DFT results

formula	symmetry	functional	result
SnCdAgLiSe<sub>4</sub>	I-4	r²SCAN	unit cell volume 437.8 Å³; number of atoms in the cell 16
PbSi<sub>5</sub>Ge<sub>6</sub>	C2	GGA-PBEsol	unit cell volume (24 atoms) 542.3 Å³
Ba2LaTaO6	R-3	r²SCAN	conventional cell volume (hexagonal axes) 485.9 Å³; number of atoms in the cell 30; volume per atom 16.20 Å³
beta-MgAgSb	-	MACE-MPA-0 (machine-learned potential)	cell volume V (Z = 2) 136.5 Å³; volume per atom 22.76 Å³